First-principles data

Within RPBE, a (10-14) slab of NdPaC2 in R-3m, #166 is found to have an adsorption energy of N by RPBE of -1.06 eV.